First-principles data

## tetragonal NbS8Ta in P422
PET-OMat-S (machine-learned potential) results
volume of the unit cell: 186.4 Å³
number of formula units Z: 1
volume per atom: 18.64 Å³

## Pt2CoNiGa2 in P-1
r2SCAN meta-GGA results
volume of the unit cell: 80.67 Å³
number of atoms in the cell: 6

## tetragonal Ca4SSb2 in I-42d
r2SCAN+rVV10 results
volume of the unit cell: 780.9 Å³
number of formula units Z: 4
volume per atom: 27.89 Å³

## tetragonal HfPd5Zn in P4/mmm
DFT-LDA results
volume of the unit cell (7 atoms): 107.2 Å³
volume per atom: 15.31 Å³

## B33 NiZr
LAK results
volume of the unit cell (Z = 4): 138.8 Å³

## brannerite-type MnV2O6 in C2/m
r2SCAN+U results
volume of the unit cell (18 atoms): 203.2 Å³
volume per atom: 11.29 Å³

## monoclinic Cu2Ga2S3Te in C2
r2SCAN+rVV10 results
volume of the unit cell: 324.8 Å³
number of atoms in the cell: 16

## Au14ZnGa in Cmmm
r2SCAN meta-GGA results
volume of the unit cell: 550.7 Å³
number of formula units Z: 2

## Pb6CdS7 in I4/mmm
r2SCAN meta-GGA results
volume of the unit cell (Z = 2): 729.2 Å³
volume per atom: 26.04 Å³

## trigonal Bi2O6Sr in P-31m
PBEsol+D3(BJ) results
volume of the unit cell (Z = 1): 144.1 Å³
volume per atom: 16.01 Å³

## orthorhombic O4ScTa in Cmc21
r2SCAN meta-GGA results
volume of the unit cell (Z = 4): 305.0 Å³

## cubic IrLiSiTi in F-43m
PET-OMat-S (machine-learned potential) results
volume of the unit cell (Z = 4): 214.5 Å³

## NaNbSe3 in R-3
r2SCAN meta-GGA results
volume of the unit cell (hexagonal axes, 30 atoms): 785.7 Å³
volume per atom: 26.19 Å³

## trigonal InN2Y in P3m1
r2SCAN meta-GGA results
volume of the unit cell (Z = 1): 61.36 Å³

## Co2LiCuO8 in Immm
DFT (PBE) results
volume of the unit cell (Z = 2): 235.1 Å³
volume per atom: 9.795 Å³

## trigonal CCrN2Ti2 in P-3m1
PET-OMat-S (machine-learned potential) results
volume of the unit cell: 57.02 Å³
number of atoms in the cell: 6

## rhombohedral C3Ta2VW in R3m
r2SCAN meta-GGA results
volume of the unit cell (hexagonal axes): 239.1 Å³
number of formula units Z: 3

## monoclinic Cd3S4Sn in Pm
r2SCAN meta-GGA results
volume of the unit cell (8 atoms): 210.1 Å³
volume per atom: 26.26 Å³

## Al3BP4 in P-43m
PET-OMat-S (machine-learned potential) results
volume of the unit cell (8 atoms): 146.8 Å³

## orthorhombic AsGaInSb in Pmm2
PBE+D3 results
volume of the unit cell: 116.3 Å³
number of atoms in the cell: 4

## cubic Nb2O7Sr2 in Fd-3m
r2SCAN meta-GGA results
volume of the unit cell: 1208 Å³
number of formula units Z: 8

## hexagonal CeFTe in P63/mmc
r2SCAN meta-GGA results
volume of the unit cell (6 atoms): 140.3 Å³

## hexagonal AlAuN2Ti4 in P-6m2
r2SCAN meta-GGA results
volume of the unit cell (Z = 1): 105.5 Å³

## HfZrB2 in Pmc21
DFT (PBEsol) results
volume of the unit cell: 103.7 Å³
number of formula units Z: 2